r2SCAN+rVV10 run on monoclinic BeP2O6 (C2/m, monoclinic) finished: frequency of the lowest Γ-point optical mode = 56 cm-1, max. Gamma-point phonon frequency (incl. LO/TO splitting) = 1367 cm-1
r2SCAN+rVV10 run on K2Na(BF4)3 (P213) finished: frequency of the lowest Γ-point optical mode = 11 cm-1, max. Gamma-point phonon frequency (incl. LO/TO splitting) = 1165 cm-1
r2SCAN+rVV10 run on CdGaAlTe4 (I-4) finished: frequency of the lowest Γ-point optical mode = 53 cm-1, max. Gamma-point phonon frequency (incl. LO/TO splitting) = 327 cm-1
r2SCAN+rVV10 run on monoclinic Na3SbO4 (P2/c, monoclinic) finished: frequency of the lowest Γ-point optical mode = 95 cm-1, max. Gamma-point phonon frequency (incl. LO/TO splitting) = 687 cm-1
r2SCAN+rVV10 run on triclinic Ta(TeO3)2Cl (P-1, triclinic) finished: frequency of the lowest Γ-point optical mode = 39 cm-1, max. Gamma-point phonon frequency (incl. LO/TO splitting) = 997 cm-1, lowest principal static relative permittivity = 12.09
r2SCAN+rVV10 run on rhombohedral MoPo3O9 (R-3, rhombohedral) finished: frequency of the lowest Γ-point optical mode = 46 cm-1, max. Gamma-point phonon frequency (incl. LO/TO splitting) = 862 cm-1, lowest principal static relative permittivity = 24.19